Calculated properties

At the r2SCAN level, MgNi2Be4 in I4/mmm shows a total magnetic moment of 0.00 μB per formula unit.
According to r2SCAN+rVV10, YInO3 in Pnma has a net moment of 0.00 μB per formula unit.
According to HSE06, Fe2Ti2O7 in Cm has a net moment of 0.00 μB/formula unit.
According to r2SCAN+rVV10, Cs3Pu2Br7 in Cmmm has a magnetic moment per formula unit of 12.0 μB.
At the r2SCAN level, Zn3In2O6 in R3m shows a magnetic moment per formula unit of 0.00 μB.
According to r2SCAN+rVV10, CdSe2 in P-42_1m has a total spin moment of 0.00 μB/formula unit.
At the r2SCAN level, Sc2SnTe in R-3m shows a net moment per formula unit of 0.00 μB.
At the r2SCAN level, RbPd2Se3 in P-3m1 shows a total magnetic moment of 0.00 μB/formula unit.
At the r2SCAN level, AuCd3 in Pm-3m shows a total spin moment of 0.00 μB/formula unit.
At the r2SCAN level, TmTl8 in I4/mmm (remark: 4f moments left out) shows a total magnetic moment of 0.00 μB per formula unit.
At the LDA level, MnCoNi2B2 in Fmm2 (remark: another spin order may be lower) shows a net moment per formula unit of 2.43 μB.
According to r2SCAN, MnNiSi2 in P2_1 has a magnetic moment per formula unit of 0.00 μB.